DFT (r2SCAN) gives Fe2RhPt8 [C2/m] an electrons per atom (filled shells, Fe 3d) of 6.4, a band centre from the Fermi level (filled shells, Fe 3d) of -3.90 eV, an electrons per atom (filled shells, Rh 4d) of 8.2, a band centre from the Fermi level (filled shells, Rh 4d) of -2.45 eV, an electrons per atom (filled shells, Pt 5d) of 9.0 and a band centre from the Fermi level (filled shells, Pt 5d) of -3.55 eV.